Calculated properties

Calculations on InLaMgZn2 (C2) with PBEsol yield an energy of formation of -0.35 eV/atom. Calculations on Ca2InO6W (Fm-3m) (pressure: 8 GPa) with LAK (remark: doubtful: the average over energy may be far from the value at the Fermi level itself, and can even change the other way) yield a density of states within about 0.2 eV of the Fermi level of 0.718 states/eV per atom. With r²SCAN, we obtain for CuFe2InSe4(110) (I-42m) (terminated by Se over 2 Fe, from the bulk band edges) a surface electron affinity of 4.85 eV. With LAK, we obtain for BaNbP2 (R-3m) (remark: doubtful: it includes the strain energy of another functional's geometry) an energy of formation of -0.85 eV/atom. With r2SCAN+U, we obtain for tokyoite (Ba2HMnO9V2) an electrons per atom (filled shells, O 2p) of 5.0, a band centre from the valence band top (filled shells, O 2p) of -2.96 eV, an electrons per atom (filled shells, H 1s) of 0.3 and a band centre from the valence band top (filled shells, H 1s) of -7.09 eV. With r2SCAN+rVV10, we obtain for As4Hg2SiSn (I-4) a net moment of 0.00 μB/atom. With r2SCAN+U, we obtain for F3O2V2 (Cc) a mean Bader charge (V) of 2.17 e, a mean Bader charge (O) of -1.10 e and a mean Bader charge (F) of -0.71 e. Calculations on Cs substituting for Ba (14-fold site) in Ba5Bi3 (P63/mcm) (1 in 20) with r²SCAN yield a lattice constant a of 10.35 Å, a lattice constant c of 7.905 Å, a mean distance from the doped site to its 14 nearest neighbours of 4.056 Å and a change in volume per atom of 0.651 %. Calculations on a sheet of SnBr2 (P-3m1) (1 layer) with rev-vdW-DF2 yield a cleavage energy of 0.18 J/m2. With r²SCAN, we obtain for MgS6Sc2Ti (R-3) an energy of formation of -1.85 eV/atom. Calculations on Se on F's site in YSeF (P21/m) (site 2e at 0.55 0.25 0.04, in the growth that favours it most) with r2SCAN with HSE06 band edges yield a formation energy with Fermi level in mid gap of 1.83 eV. Calculations on O6Si2VZn (C2/c) with r2SCAN+U yield a distance to the next valence band of its spin of 0.00 eV.